Simulation summary

CdGa4Sb4Se (space group R3m), (11-20) face | r2SCAN (remark: on (11−20), C next to Ga, H to Ga and Sb) | E_a(CH4* dissociation, r2SCAN): 1.93 eV | activation barrier E_a for dissociative adsorption of CH4(g) calculated with the r2SCAN functional: 1.833 eV | E_ads(dissociated CH4, adjacent fragments, r2SCAN): 0.81 eV | E_TS for CH4 dissociation in r2SCAN: 1.83 eV